Computed values

r²SCAN gives Cd25Fe2S27 (R3m) (far pair) a minimum Fe–Fe separation of 6.652 Å.